DFT results

crystal, space group, case, method, average frequency-normalised phonon broadening at 300 K from r2SCAN+U Boltzmann transport calculations [%], wave-like tunneling fraction of the lattice thermal conductivity at 300 K from the Boltzmann transport equation with r2SCAN+U [%]
C4Mn3NaO12, "P-1, No. 2", temperature: 300, Boltzmann equation in r2SCAN+U, 2.22, 12.27